compound	space group	theory	volume of the conventional unit cell (6 atoms) [Å³]	volume per atom [Å³]
orthorhombic Mo$_{2}$C	Pnnm	DFT-PBE	74.94	12.49